Computed values

At the r²SCAN level, Ti<sub>4</sub>Nb<sub>3</sub> (R-3m) shows a cell volume (hexagonal axes, Z = 3) of 366.8 Å³.
At the GGA-PBEsol level, SrCa<sub>3</sub>Zn<sub>2</sub>N<sub>2</sub>As<sub>2</sub> (Pm) shows a cell volume (10 atoms) of 199.8 Å³.
At the r²SCAN level, Hf<sub>2</sub>NiGe<sub>2</sub> (C2/m) shows a cell volume of 326.7 Å³, a number of formula units Z of 4 and a volume per atom of 16.34 Å³.
At the MACE-MPA-0 (machine-learned potential) level, Co<sub>2</sub>PtNi<sub>4</sub> (C2/m) shows a cell volume (14 atoms) of 166.5 Å³ and a volume per atom of 11.89 Å³.
At the r2SCAN+rVV10 level, FeSBr (Pmn2<sub>1</sub>) shows a cell volume of 148.5 Å³ and a number of formula units Z of 2.
At the GGA-PBEsol level, HfNbNi<sub>2</sub> (P4/mmm) shows a cell volume (Z = 1) of 59.13 Å³ and a volume per atom of 14.78 Å³.
According to PET-OMat-S (machine-learned potential), NiPdCu4Si2 (Cmmm) has a cell volume (Z = 2) of 195.3 Å³.
According to r2SCAN+rVV10, sodium hexafluoroplumbate(IV) (P-31m) has a cell volume of 133.7 Å³ and a number of formula units Z of 1.
According to r2SCAN+rVV10, Sr<sub>2</sub>Ca<sub>3</sub>As<sub>3</sub> (P6<sub>3</sub>/mcm) has a cell volume (16 atoms) of 458.6 Å³.
At the r²SCAN level, Gd2RuCd (Fm-3m) shows a cell volume of 368.2 Å³ and a number of formula units Z of 4.
At the r²SCAN level, MgZnGeS<sub>4</sub> (Imma) shows a cell volume of 549.3 Å³ and a number of formula units Z of 4.
At the AM05 level, TiSi2 (Fm-3m) shows a cell volume of 201.6 Å³ and a number of atoms in the cell of 12.
At the GGA-PBE level, SnGePb<sub>14</sub> (P-42m) shows a cell volume of 673.9 Å³ and a number of formula units Z of 1.
According to r²SCAN, Ba2CuOsO6 (I4/mmm) has a cell volume (20 atoms) of 266.6 Å³.
At the r2SCAN+rVV10 level, CaCuNiGa<sub>2</sub> (I-4m2) shows a cell volume (10 atoms) of 169.3 Å³.
At the GGA-PBEsol level, Y<sub>2</sub>Co<sub>4</sub>In<sub>3</sub> (P-3m1) shows a cell volume of 152.7 Å³ and a number of atoms in the cell of 9.